According to r2SCAN, hexagonal Al9Hf6Ni2Ta2 [P-6m2] has a density of 9.42 g/cm³, an atomisation energy per atom of 5.51 eV per atom and a Fermi-level density of states of 0.61 per eV per atom.